Computed values

KCuPuSe3 [Cmcm]
functional: r²SCAN+rVV10
magnetization M: 0.00 μB/atom